{"compound": "MgGeAs2O8", "space_group": "C2/m", "method": "HSE06 hybrid DFT", "cell volume V (Z = 2) [Å³]": 274.3, "volume per atom [Å³]": 11.43}
{"compound": "GaAl5P3As3", "space_group": "Cm", "method": "DFT (PBE)", "cell volume V [Å³]": 532.2, "number of formula units Z": 2, "volume per atom [Å³]": 22.18}
{"compound": "CsRbPdC2", "space_group": "Pmn21", "method": "r2SCAN+rVV10", "cell volume V (Z = 2) [Å³]": 272.7}
{"compound": "NaSbTe2", "space_group": "R-3m", "method": "r2SCAN meta-GGA", "cell volume V (hexagonal axes) [Å³]": 381.4, "number of formula units Z": 3}
{"compound": "Sc5BiTe4", "space_group": "Immm", "method": "r2SCAN meta-GGA", "cell volume V [Å³]": 516.3, "number of atoms in the cell": 20}
{"compound": "Mn2Pd7Au3", "space_group": "Fmmm", "method": "r2SCAN meta-GGA", "cell volume V [Å³]": 745.9, "number of formula units Z": 4}
{"compound": "Ti2PtNiCu2Al2", "space_group": "P-4m2", "method": "SevenNet-0 (machine-learned potential)", "cell volume V [Å³]": 110.7, "number of atoms in the cell": 8}
{"compound": "ordered Ga0.5Al0.5N", "space_group": "P3m1", "method": "r2SCAN meta-GGA", "cell volume V [Å³]": 43.66, "number of atoms in the cell": 4}
{"compound": "NHS2O4Cl2", "space_group": "P21/c", "method": "r2SCAN+rVV10", "cell volume V (Z = 4) [Å³]": 639.6}
{"compound": "SnSi3O8", "space_group": "Pmmm", "method": "CHGNet 0.3.0 (machine-learned potential)", "cell volume V [Å³]": 109.7, "number of formula units Z": 1}
{"compound": "TiVSn2S8", "space_group": "C2/m", "method": "DFT (PBEsol)", "cell volume V [Å³]": 503.2, "number of atoms in the cell": 24}
{"compound": "Au7Pt", "space_group": "I4/mmm", "method": "DFT (PBEsol)", "cell volume V [Å³]": 267.6, "number of atoms in the cell": 16}